Calculated properties

La2O3(110) (Ia-3) on top of InGaSb2(100) (P-4m2) [zincblende (110)] by r²SCAN+rVV10 -> work of separation 0.524 J/m², shortest distance across 2.09 Å, interface dipole -1.53 eV
Ba2ZrS4(001) (I4/mmm) on top of Bi2Se3(0001) (R-3m) by r²SCAN+rVV10 -> work of separation 0.36 J/m², shortest distance across 3.40 Å, interface dipole -0.48 eV
Ga3PO7(11-20) (R3m) on top of Si(111) (Fd-3m) by r²SCAN+rVV10 -> work of separation 2.29 J/m², shortest distance across 1.62 Å
BaZrO3(110) (Pm-3m) on top of ZrO2(001) (P42/nmc), coincidence cell 3 by r²SCAN+rVV10 -> work of separation 2.07 J/m², shortest distance across 2.04 Å, interface dipole -1.83 eV
CaIn2P2(0001) (P63/mmc) on top of RuSi(100) (P213) by r²SCAN+rVV10 -> work of separation 2.61 J/m², shortest distance across 2.62 Å, interface dipole -0.31 eV
Cu(001)–MnP-structured PtSi(011) interface by r²SCAN+rVV10 -> work of separation 2.83 J/m², work of adhesion (at most twice the metal's surface energy) 2.83 J/m², contact angle 66 degrees, spacing 1.60 Å
InSe(0001) (R3m) on top of BaO2H2(001) (P21/c) by r²SCAN+rVV10 -> work of separation 0.272 J/m², shortest distance across 3.12 Å, interface dipole 0.0668 eV
Sm(0001) (P63/mmc) on top of PtCoO2(0001) (R-3m), coincidence cell 3 by r²SCAN+rVV10 -> work of separation 5.94 J/m², shortest distance across 2.51 Å, contact potential -1.98 eV
Pt(001)–rock salt-structured BaO(001) interface by r²SCAN+rVV10 (remark: this method failed a lab check: a work of adhesion's change between two substrates) -> work of separation 1.53 J/m², work of adhesion (at most twice the metal's surface energy) 1.53 J/m², contact angle 113 degrees
Au(111)–rock salt-structured NaF(001) interface by r²SCAN+rVV10 (remark: this method failed a lab check: a work of adhesion's change between two substrates) -> work of separation 0.39 J/m², work of adhesion (at most twice the metal's surface energy) 0.39 J/m², contact angle 133 degrees
I4/mmm In(110) on Pnma Bi2S3(100) by r²SCAN+rVV10 (remark: this method failed a lab check: work of separation) -> work of separation 0.469 J/m²
AlInP2(001) (P-4m2) [zincblende (100)] on top of BaNb2O6(021) (C2221) by r²SCAN+rVV10 -> work of separation 0.676 J/m², shortest distance across 2.23 Å, interface dipole 1.67 eV
CaZnF4(001) (I41/a) on top of BaS(100) (Fm-3m) by r²SCAN+rVV10 -> work of separation 0.57 J/m², shortest distance across 2.28 Å, interface dipole 0.60 eV
InP(110) (F-43m) on top of HfSe2(0001) (P-3m1) by r²SCAN+rVV10 -> work of separation 0.227 J/m², shortest distance across 3.21 Å, interface dipole -0.0409 eV
AlGaAs2(100) (P-4m2) [zincblende (110)] on top of SnO2(110) (P42/mnm), coincidence cell 3 by r²SCAN+rVV10 -> work of separation 1.67 J/m², shortest distance across 1.75 Å, interface dipole -1.18 eV
SnO2(100) (P42/mnm) on top of Bi2Al4O9(010) (Pbam) by r²SCAN+rVV10 -> work of separation 0.56 J/m², shortest distance across 2.22 Å, interface dipole 1.54 eV
BaO(100) (Fm-3m) on top of Sr2Sn(001) (Pnma) by r²SCAN+rVV10 -> work of separation 0.568 J/m², shortest distance across 2.53 Å, interface dipole -1.93 eV
LaYO3(001) (Pnma) on top of ScNiSb(110) (F-43m) by r²SCAN+rVV10 -> work of separation 2.13 J/m², shortest distance across 1.95 Å, interface dipole -1.25 eV
Fm-3m TbAs(100) on R-3m NaYS2(10-14) by r²SCAN+rVV10 (remark: this method failed a lab check: work of separation) -> work of separation 1.41 J/m²
CuGaSe2(110) (I-42d) on top of Ge(110) (Fd-3m) by r²SCAN+rVV10 -> work of separation 1.60 J/m², shortest distance across 2.32 Å, interface dipole -0.0122 eV
Nb5B6(010) (Cmmm) on top of MgTe2(100) (Pa-3) by r²SCAN+rVV10 (remark: this method failed a lab check: work of separation) -> work of separation 2.54 J/m²
HoRh(111) (Pm-3m) on top of YPt2(111) (Fd-3m) by r²SCAN+rVV10 -> work of separation 3.28 J/m², shortest distance across 2.54 Å, contact potential 0.196 eV
CdS(110) (F-43m) on top of Ga2O3(100) (C2/m), coincidence cell 2 by r²SCAN+rVV10 -> work of separation 0.453 J/m², shortest distance across 2.36 Å, interface dipole 0.233 eV
MgS(100) (Fm-3m) on top of InSiTe3(0001) (P-31m) by r²SCAN+rVV10 -> work of separation 0.31 J/m², shortest distance across 3.40 Å, interface dipole 0.22 eV
ZnAs(001) (Pbca) on top of Sr2Si(001) (Pnma) by r²SCAN+rVV10 -> work of separation 1.27 J/m², shortest distance across 2.35 Å, interface dipole 1.76 eV
Pt(110) (Fm-3m) on top of SiGe(110) (F-43m) by r²SCAN+rVV10 (remark: this method failed a lab check: work of separation) -> work of separation 5.07 J/m²
SiB3(110) (Imma) on top of ZrO2(111) (Fm-3m) by r²SCAN+rVV10 -> work of separation 1.81 J/m², shortest distance across 1.43 Å, interface dipole 0.40 eV
CaZrO3(001) (Pnma) on top of SnO2(100) (P42/mnm) by r²SCAN+rVV10 -> work of separation 2.15 J/m², shortest distance across 2.04 Å, interface dipole -2.52 eV
Re(0001)–B-type pentoxide-structured Nb2O5(110) interface by r²SCAN+rVV10 (remark: this method failed a lab check: a work of adhesion's change between two substrates) -> work of separation 1.59 J/m², work of adhesion (at most twice the metal's surface energy) 1.59 J/m², contact angle 120 degrees
Pm-3m Ca3SnO(100) on R-3m B(01-12) by r²SCAN+rVV10 -> work of separation 1.93 J/m², shortest distance across 1.43 Å
Cu(111) on Ti-ended CaTiO3(010) (orthorhombic perovskite structure) by r²SCAN+rVV10 (remark: this method failed a lab check: a work of adhesion's change between two substrates) -> work of separation 1.16 J/m², work of adhesion (at most twice the metal's surface energy) 1.16 J/m², contact angle 112 degrees
ZrTe3(001) (P21/m) on top of Sb2Se3(100) (Pnma) by r²SCAN+rVV10 (remark: this method failed a lab check: work of separation) -> work of separation 0.27 J/m²